DFT results

compound  space group  theory  remark  result
In₅Cu₃Co₂  No. 156  GGA-PBEsol  another spin order may be lower  magnetic moment per formula unit 1.66 μB
Yb₄Ba₃O₉  No. 146  r²SCAN  -  total magnetic moment per formula unit 4.0 μB
HfNi₂O₅  No. 58  r2SCAN+U  -  magnetic moment 0.00 μB per formula unit
Al₃BeMgBO₈  No. 31  r²SCAN  -  total spin moment per formula unit 0.00 μB
Re₂CrRbAs₃  No. 11  r2SCAN+rVV10  -  magnetic moment 0.00 μB per formula unit
TiMnCs₂S₄  No. 70  r2SCAN+rVV10  -  total magnetic moment 0.00 μB per formula unit
HfCe₃K₄Se₈  No. 166  r2SCAN+rVV10  -  net moment 3.89 μB/formula unit
WCuTlSe₄  No. 82  r2SCAN+rVV10  -  total magnetic moment per formula unit 0.00 μB